At the PBE+D3 level, CdHgSe2 (space group P3m1, #156) shows a unit cell volume (4 atoms) of 117.3 Å³ and a volume per atom of 29.32 Å³. According to r2SCAN+rVV10, ScTaO4 (space group Pnc2) has a unit cell volume of 138.6 Å³, a number of formula units Z of 2 and a volume per atom of 11.55 Å³. According to PBEsol, V2Ga (space group Fmmm, #69) has a unit cell volume of 161.6 Å³ and a number of atoms in the cell of 12. According to r2SCAN, Mg4La2AlInO2 (space group I4/mmm) has a unit cell volume of 410.7 Å³, a number of formula units Z of 2 and a volume per atom of 20.54 Å³. At the r2SCAN+rVV10 level, Rb2MgCl4 (space group I4/mmm, #139) shows a unit cell volume of 394.2 Å³ and a number of atoms in the cell of 14. At the PBEsol level, Sr5CaO6 (space group C2/m, #12) shows a unit cell volume of 390.2 Å³ and a number of atoms in the cell of 24. According to r2SCAN+rVV10, K3Mn5Al2TiO16 (space group P1, #1) has a unit cell volume of 359.1 Å³ and a number of formula units Z of 1. At the PBE+D3(BJ) level, Ta4OSe7 (space group P3m1, #156) shows a unit cell volume (12 atoms) of 238.9 Å³. At the SevenNet-0 (machine-learned potential) level, Co2Ni3Ru (space group P4/mmm, #123) shows a unit cell volume of 68.87 Å³ and a number of formula units Z of 1. At the HSE06 level, CuNi3In4 (space group Im-3m, #229) shows a unit cell volume of 247.9 Å³ and a number of formula units Z of 2. According to r2SCAN, defect chalcopyrite HgGa2S4 has a unit cell volume of 320.5 Å³ and a number of formula units Z of 2. According to HSE06, PtNiAl2 (space group P4/mmm, #123) has a unit cell volume of 52.17 Å³ and a number of formula units Z of 1. According to PET-OMat-S (machine-learned potential), TiNb5Ge3 (space group R3, #146) has a unit cell volume (hexagonal axes) of 494.3 Å³ and a number of atoms in the cell of 27. At the r2SCAN level, Al2BP2As (space group I-4m2, #119) shows a unit cell volume of 216.9 Å³ and a number of atoms in the cell of 12. At the optB86b-vdW level, Ga2SeS (space group P321, #150) shows a unit cell volume of 1352 Å³ and a number of atoms in the cell of 56. According to r2SCAN+U, Na2V6O15 (space group P21/m) has a unit cell volume (46 atoms) of 539.1 Å³. According to r2SCAN, CdZnAl2In2O8 (space group Cm, #8) has a unit cell volume of 326.7 Å³ and a number of atoms in the cell of 28. According to PBE, fcc Co has a unit cell volume (4 atoms) of 43.90 Å³ and a volume per atom of 10.98 Å³. At the HSE12s level, Hg4SnPb3S4 (space group P3m1, #156) (remark: doubtful: it relaxed to a cell whose proportions differ from the given one's by over 8%) shows a unit cell volume (12 atoms) of 352.2 Å³. According to MACE-MPA-0 (machine-learned potential), Li2SnSTe2 (space group P3m1) has a unit cell volume (6 atoms) of 145.3 Å³ and a volume per atom of 24.22 Å³. At the PBEsol+D3(BJ) level, Sr4TeS3 (space group Pm-3m, #221) shows a unit cell volume (8 atoms) of 225.2 Å³. According to r2SCAN, Cu2MgSnSe4 (space group Pmn21, #31) has a unit cell volume (Z = 2) of 384.6 Å³. At the r2SCAN level, K5BiO5 (space group C2, #5) shows a unit cell volume of 434.9 Å³ and a number of atoms in the cell of 22. According to MACE-MPA-0 (machine-learned potential), CoMn (space group Pm-3m, #221) has a unit cell volume (2 atoms) of 23.76 Å³.